Simulation summary

Q: What does r2SCAN meta-GGA give for LaGeSbO₆ (space group P312, no. 149)?
A: The electrons per atom (filled shells, La 5d) is 1.0, the band centre from the valence band top (filled shells, La 5d) is -2.34 eV, the electrons per atom (filled shells, La 4f) is 0.2, the band centre from the valence band top (filled shells, La 4f) is -1.24 eV, the electrons per atom (filled shells, Ge 4s) is 0.6 and the band centre from the valence band top (filled shells, Ge 4s) is -6.84 eV.

Task: estimate the HSE06 hybrid DFT result for O replacing P in CdBeSi₂P₄ (space group I4̄, no. 82).
Answer: transition level above valence band (+1/-1) 1.20 eV and transition level below conduction band (+1/-1) 0.85 eV

Q: What does DFT-LDA give for Cu₂K₄AsSb (space group Amm2, no. 38) (remark: doubtful: it includes the strain energy of another functional's geometry)?
A: The formation energy is -0.30 eV/atom.

Task: estimate the r²SCAN+rVV10 with HSE06 band edges result for a vertical HfSe₂/W₀.₂₅Mo₀.₇₅Te₂ heterostructure of monolayers.
Answer: electron barrier from the lower sheet into the upper -0.993 eV